DFT results

Compound, Space group, Theory, Remark, Result
ZnLaAsN, R3m, r2SCAN, -, stiffness matrix element C11 112 GPa; stiffness matrix element C12 85.4 GPa; stiffness matrix element C13 59.0 GPa; stiffness matrix element C33 85.1 GPa; stiffness matrix element C44 36.9 GPa; stiffness matrix element C14 1.4 GPa
PdNi, C2/m, r2SCAN, -, stiffness matrix element C44 90.2 GPa; stiffness matrix element C55 63.3 GPa; stiffness matrix element C66 71.5 GPa; stiffness matrix element C15 41.0 GPa; stiffness matrix element C25 5.2 GPa; stiffness matrix element C35 -32.7 GPa
Pd2Sr2Ba, P4/mbm, r2SCAN, -, stiffness matrix element C11 50.4 GPa; stiffness matrix element C12 24.7 GPa; stiffness matrix element C13 21.1 GPa; stiffness matrix element C33 49.2 GPa; stiffness matrix element C44 19.1 GPa; stiffness matrix element C66 20.1 GPa
Sc3InO, Pmmm, r2SCAN, -, stiffness matrix element C44 75.9 GPa; stiffness matrix element C55 13.6 GPa; stiffness matrix element C66 75.4 GPa
ZnNbTi3, C2/m, r2SCAN, -, stiffness matrix element C11 172 GPa; stiffness matrix element C12 50.7 GPa; stiffness matrix element C13 82.1 GPa; stiffness matrix element C22 179 GPa; stiffness matrix element C23 105 GPa; stiffness matrix element C33 167 GPa
V4O3F9, P1, r²SCAN+U, -, stiffness matrix element C45 -0.6 GPa; stiffness matrix element C46 2.4 GPa; stiffness matrix element C56 24.1 GPa
Pt4MnCa2Si3, P-4m2, r2SCAN, -, stiffness matrix element C11 177 GPa; stiffness matrix element C12 81.0 GPa; stiffness matrix element C13 123 GPa; stiffness matrix element C33 183 GPa; stiffness matrix element C44 51.3 GPa; stiffness matrix element C66 7.3 GPa
In3Rh2Zr2, C2/m, r2SCAN, -, stiffness matrix element C44 63.5 GPa; stiffness matrix element C55 54.0 GPa; stiffness matrix element C66 54.8 GPa; stiffness matrix element C15 1.0 GPa; stiffness matrix element C25 -11.2 GPa; stiffness matrix element C35 17.6 GPa
Zr3Mo, P4/mmm, r2SCAN, elastically unstable, stiffness matrix element C11 189 GPa; stiffness matrix element C12 76.7 GPa; stiffness matrix element C13 81.3 GPa; stiffness matrix element C33 142 GPa; stiffness matrix element C44 -9.0 GPa; stiffness matrix element C66 23.7 GPa
RhFeMnSi, F-43m, r2SCAN, -, stiffness matrix element C11 265 GPa; stiffness matrix element C12 143 GPa; stiffness matrix element C44 121 GPa
Ni2Si (dinickel silicide), P4/nmm, r2SCAN, -, stiffness matrix element C11 246 GPa; stiffness matrix element C12 191 GPa; stiffness matrix element C13 146 GPa; stiffness matrix element C33 384 GPa; stiffness matrix element C44 47.9 GPa; stiffness matrix element C66 120 GPa
HfZrSi2, Pmn21, r2SCAN, -, stiffness matrix element C11 261 GPa; stiffness matrix element C12 116 GPa; stiffness matrix element C13 78.7 GPa; stiffness matrix element C22 251 GPa; stiffness matrix element C23 82.5 GPa; stiffness matrix element C33 323 GPa